Crystal, Space group, Method, Result
orthorhombic Bi2RhBa, Cmcm, r2SCAN+rVV10, volume of the unit cell (16 atoms) 472.8 Å³
triclinic InAu4Pd, P-1, PET-OMat-S (machine-learned potential), unit cell volume 108.1 Å³; number of atoms in the cell 6
tetragonal zinc aluminum telluride, P-42m, DFT-LDA, conventional cell volume (Z = 1) 203.5 Å³; volume per atom 29.07 Å³
cubic PaCsO3, Fd-3m, r2SCAN+rVV10, volume of the unit cell 1586 Å³; number of formula units Z 16
orthorhombic NiPt4RuSi4, Amm2, r2SCAN meta-GGA, volume of the unit cell (Z = 2) 285.4 Å³
monoclinic MnMgF4, P2/c, r2SCAN+U+rVV10, unit cell volume (12 atoms) 139.7 Å³
rhombohedral SnPbAg2I6, R3, r2SCAN+rVV10, conventional cell volume (hexagonal axes) 1138 Å³; number of formula units Z 3
monoclinic CuIn2, C2/c, HSE12, unit cell volume (Z = 4) 246.9 Å³
rhombohedral diiron trisulfide, R-3c, r2SCAN meta-GGA, "cell volume (hexagonal axes, 30 atoms) 410.7 Å³; volume per atom 13.69 Å³"
tetragonal AuPt2La, P4/mmm, PET-OMAD-S (machine-learned potential), unit cell volume (Z = 1) 77.11 Å³
orthorhombic Cr2NaF6, Pmn21, r2SCAN meta-GGA, unit cell volume 227.9 Å³; number of atoms in the cell 18; volume per atom 12.66 Å³
rhombohedral Al2Ga5As3Sb4, R3m, r2SCAN meta-GGA, unit-cell volume (hexagonal axes) 1111 Å³; number of atoms in the cell 42; volume per atom 26.45 Å³